Simulation summary

TbPtSn [#62]; r²SCAN; unit-cell volume (12 atoms): 262.8 Å³; volume per atom: 21.90 Å³
CeMoO4Cl [Pc]; B3LYP; unit-cell volume (Z = 4): 462.8 Å³
SnO [#225]; rVV10; unit-cell volume: 136.3 Å³; number of atoms in the cell: 8
CeP$_5$ [#11]; GGA-PBEsol; unit-cell volume: 216.5 Å³; number of formula units Z: 2